DFT results

HgSb4S8 in C2/c by HSE06+D3 => cell volume V (104 atoms) 2360 Å³
CaRuC in P4/nmm by PBEsol => cell volume V 111.0 Å³, number of formula units Z 2, volume per atom 18.50 Å³
MnFe₂Al in I4/mmm by PET-OMat-S (machine-learned potential) => cell volume V 91.73 Å³, number of formula units Z 2, volume per atom 11.47 Å³
CsZnAuSe₂ in Cmme by r2SCAN => cell volume V 586.0 Å³, number of atoms in the cell 20
lithium hydride in R3m by PBEsol => cell volume V (hexagonal axes) 96.56 Å³, number of atoms in the cell 12
Ti4MoIr5 in P4/mmm by PBEsol => cell volume V (10 atoms) 145.8 Å³
Ga₃AlSb₂PN in Pm by WC => cell volume V 168.5 Å³, number of formula units Z 1
ZnPbS₂ in Pmmn by PET-MAD-S 1.6 (machine-learned potential) => cell volume V 171.6 Å³, number of atoms in the cell 8
ZnGa₂Sn in Cmcm by r2SCAN => cell volume V 317.8 Å³, number of formula units Z 4, volume per atom 19.86 Å³
PdRu₃GeSi₃ in Pm by PBE => cell volume V (Z = 1) 115.1 Å³
CaHgF₄ in P4/mmm by PET-MAD-S 1.6 (machine-learned potential) => cell volume V (6 atoms) 83.36 Å³
RaMo6O12 in C2/m by HSE06 => cell volume V 549.9 Å³, number of atoms in the cell 38, volume per atom 14.47 Å³
NiAl2 in Immm by MEAM (force field) => cell volume V (Z = 2) 79.94 Å³
Rb₂ScAgF₆ in R3̄ by r2SCANh => cell volume V (hexagonal axes, Z = 3) 510.7 Å³, volume per atom 17.02 Å³
Fe₂PdPt₆ in C2/m by r2SCAN => cell volume V (18 atoms) 264.9 Å³, volume per atom 14.71 Å³
ilmenite-type TiSnO₃ by r2SCANh => cell volume V (hexagonal axes, 30 atoms) 483.0 Å³
LiSrNiF₆ in Pmmm by r2SCAN+U => cell volume V 113.3 Å³, number of formula units Z 1, volume per atom 12.59 Å³
alpha-quartz-type iron phosphate in P3₁21 by r2SCAN+U => cell volume V 249.1 Å³, number of atoms in the cell 18
Ca5N2Se2 in C2/m by r2SCAN => cell volume V (Z = 2) 392.8 Å³
K₆TaNb₅O₁₈ in Pmm2 by r2SCAN => cell volume V (Z = 1) 387.9 Å³, volume per atom 12.93 Å³
In3GaAs3Sb in Amm2 by LDA => cell volume V 441.1 Å³, number of atoms in the cell 16
WRuCoPt in Pmmm by PET-OMat-S (machine-learned potential) => cell volume V (4 atoms) 55.51 Å³
zirconium disulfide in R3̄m by SevenNet-l3i5+D3(BJ) (machine-learned potential) => cell volume V (hexagonal axes) 201.5 Å³, number of formula units Z 3
wurtzite gallium phosphide in P6₃mc by r2SCAN => cell volume V 82.24 Å³, number of atoms in the cell 4, volume per atom 20.56 Å³